PET-OMat-S (machine-learned potential) run on FeCoNi in C2/m, monoclinic finished: unit cell volume (Z = 4) = 133.2 Å³
MACE-MPA-0 (machine-learned potential) run on tetragonal YC2 in I4/mmm, tetragonal finished: conventional cell volume (Z = 2) = 83.79 Å³
r2SCAN run on MgRh2Si in Fm-3m, cubic finished: volume of the conventional unit cell = 210.8 Å³, number of atoms in the cell = 16
r2SCAN run on Cs3AgH4 in Imm2, orthorhombic finished: unit cell volume (Z = 2) = 406.8 Å³
r2SCAN+rVV10 run on Sn2Te3 in P-3m1, trigonal finished: conventional cell volume (5 atoms) = 159.5 Å³, volume per atom = 31.90 Å³
r2SCAN+rVV10 run on HfTiSe3 in P21/m finished: volume of the conventional unit cell = 217.6 Å³, number of formula units Z = 2
r2SCAN-L run on CrMnCoSi in F-43m, cubic (remark: doubtful) finished: volume of the conventional unit cell = 181.9 Å³, number of formula units Z = 4
PET-OMat-S (machine-learned potential) run on Sc2PtPd in P4/mmm, tetragonal finished: cell volume (Z = 1) = 72.64 Å³
Stillinger-Weber (force field) run on CdZn2HgSe4 in I-4, tetragonal finished: volume of the unit cell = 403.5 Å³, number of formula units Z = 2
MACE-MPA-0 (machine-learned potential) run on Pd2Ni3 in C2/m, monoclinic finished: unit cell volume (10 atoms) = 128.4 Å³
PBEsol run on WAl5 in R32, rhombohedral finished: cell volume (hexagonal axes, 18 atoms) = 272.6 Å³
PBEsol run on GaAl2Sb3 in Imm2, orthorhombic finished: unit cell volume = 346.8 Å³, number of atoms in the cell = 12
PBEsol run on Hf2MnNi2 in Immm, orthorhombic finished: unit cell volume (Z = 2) = 149.4 Å³, volume per atom = 14.94 Å³
r2SCAN+rVV10 run on RbLuZnSe3 in Cmcm, orthorhombic finished: unit cell volume = 651.6 Å³, number of formula units Z = 4, volume per atom = 27.15 Å³
r2SCAN run on Co3InSnS2 in R-3m, rhombohedral finished: volume of the unit cell (hexagonal axes) = 323.2 Å³, number of formula units Z = 3, volume per atom = 15.39 Å³
BLYP run on HfWSi2C4 in P3m1, trigonal finished: unit cell volume (Z = 1) = 103.9 Å³